Simulation summary

| crystal | space group | theory | remark | magnetic moment [μB/formula unit] |
|---|---|---|---|---|
| TbGaI (terbium gallium iodide) | P$\bar{3}$m1 | r²SCAN+D4 | 4f moments left out | 0.00 |
| Ni3(PO4)2 | P21/c | r²SCAN+U | - | 0.00 |
| MgS (magnesium sulfide) | F$\bar{4}$3m | r2SCAN | - | 0.00 |
| Os$_{6}$GaB$_{3}$ (osmium gallium boride) | P6$_{3}$/mmc | r2SCAN | - | 0.00 |
| Mg-Ni-Al compound Mg$_{3}$Ni$_{2}$Al$_{9}$ | Immm | r²SCAN+rVV10 | - | 0.00 |
| F48 In8 Ru1 Sc7 | R-3, #148 | r2SCAN | the magnetic order is undecided | 1.00 |
| ZnRhF$_{6}$ (zinc rhodium fluoride) | R$\bar{3}$ | HSE06 | - | 1.00 |
| V-Pt compound VPt$_{4}$ | I4/m | r2SCAN | - | 0.00 |
| CaAgCuCl$_{4}$ (calcium silver copper chloride) | P2$_{1}$ | r2SCAN | - | 0.00 |
| Eu$_{5}$Si$_{2}$Sb$_{2}$ | Cmce | PBE+U | another spin order may be lower | 36.51 |
| MnTe$_{2}$ (manganese ditelluride) | P$\bar{3}$m1 | r²SCAN+U | - | 3.17 |
| Ga$_{3}$AlO$_{6}$ (gallium aluminum oxide) | R$\bar{3}$ | r2SCAN | - | 0.00 |
| Na$_{2}$Y$_{14}$RhO$_{14}$I$_{14}$Br$_{5}$ | P$\bar{1}$ | r2SCAN | - | 0.00 |
| Ba$_{3}$SrO$_{4}$ (barium strontium oxide) | Pm$\bar{3}$m | r2SCAN | - | 0.00 |
| chalcopyrite CaGeN$_{2}$ | - | r²SCAN+rVV10 | - | 0.00 |
| Mg$_{5}$FeSiO$_{8}$ | Immm | HSE06 | - | 0.00 |
| PbAs2O6 | P-31m | HSEsol | - | 0.00 |
| O3 Re3 Th1 | Cmme, #67 | r2SCAN | - | 0.00 |
| Ba3Tb8CdPd4O20 | P4/n | r2SCAN | 4f moments left out | 0.00 |
| Nb$_{3}$VO$_{8}$ (niobium vanadium oxide) | C2/m | WC | another spin order may be lower | 2.83 |
| La2Ni2In | Cmmm | r2SCAN | - | 0.00 |
| ZrGe$_{2}$ (zirconium digermanide) | P6$_{2}$22 | r2SCAN | - | 0.00 |
| MnCoGe (manganese cobalt germanide) | P4/nmm | PBE | - | 0.00 |
| Ca2Pt2Ga | Immm | r2SCAN | - | 0.00 |